Calculated properties

We ran r2SCAN+U on SrNiOsO6 (space group P312) and found that its cell volume V (Z = 1) is 122.3 Å³ and its volume per atom is 13.59 Å³.